At the HSE06 hybrid DFT level, the (001) surface plane of CaFe3O5 (Cmcm) (top layer CaO, then O, from the bulk band edges) shows a surface electron affinity of 1.6 eV.
At the r²SCAN+rVV10 level, the (001) surface plane of Ca2SbF (Cmce) (top layer Sb, then Ca, from the bulk band edges) shows a surface electron affinity of 2.9 eV.
According to r²SCAN+rVV10, the (001) surface plane of Ag2In2SeS3 (C2) (top layer S, then In, from the bulk band edges) has a surface electron affinity of 5.3 eV.
According to r2SCAN meta-GGA, the (110) surface plane of Ag2HgGeSeS3 (Cm) (top layer half a layer of Hg, then Se, from the bulk band edges) has a surface electron affinity of 5.1 eV.
According to TM, the (010) surface plane of InAlPAs (Cm) (10.2 Å film) has a surface electron affinity of 4.3 eV.
According to HSE06 hybrid DFT, the (011) surface plane of Nd3TaO7 (C2221) (top layer O, then O, O and 2 O, from the bulk band edges) (remark: 4f levels left out) has a surface electron affinity of 1.8 eV.
According to HSE06 hybrid DFT, the (10-12) surface of Cd2TeSe (P3m1) (ending in half a plane of Se over Cd, from the bulk band edges) has a surface electron affinity of 5.4 eV.
At the HSE06 hybrid DFT level, the (0001) surface plane of Ba3Sc4O9 (R-3m) (top layer Sc, then 3 O, from the bulk band edges) shows a surface electron affinity of -2.2 eV.
At the r2SCAN meta-GGA level, the (110) surface plane of Mg2V2O7 (C2/m) (15.1 Å film) shows a surface electron affinity of 4.7 eV.
At the HSE06 hybrid DFT level, the (001) surface plane of AgMgNiF6 (C2/c) (top layer Ag, then 3 F, from the bulk band edges) shows a surface electron affinity of 5.7 eV.
According to r2SCAN meta-GGA, the (01-1) surface plane of AlVO4 (P-1) (top layer O, then 2 O, from the bulk band edges) has a surface electron affinity of 4.3 eV.